1. LiAg2PCl6 in No. 146: BLYP+D3 (remark: doubtful: it includes the strain energy of another functional's geometry) E_form -1.00 eV atom⁻¹
2. Zr3Mn2Cu in No. 123: r2SCAN meta-GGA E_form -0.06 eV atom⁻¹
3. VMnCAs in No. 164: r2SCAN meta-GGA minimum vanadium–carbon bond distance d_min 2.07 Å, minimum manganese–carbon bond distance d_min 2.08 Å, minimum vanadium–arsenic bond distance d_min 2.53 Å
4. CoIr in No. 187: r²SCAN + spin-orbit coupling magnetic anisotropy energy density 27.3 MJ/m³, MCA energy 4.4 meV per magnetic atom, μ₀H_K 60 T, magnetic hardness parameter 5.11, theoretical maximum energy product 261 kJ/m³, spin magnetization 1.15 T